With r2SCAN+rVV10, we obtain for MgZn2Se3 in Cc a largest acousto-optic figure of merit for longitudinal sound of 2.83 10⁻¹⁵ s³/kg, a largest Brillouin figure n⁷p²/ρv of 14.5 10⁻⁹ m² s/kg, a change of the mean refractive index with pressure of -1.35 10⁻³ per GPa and a largest stress-optic coefficient of 20.3 per TPa.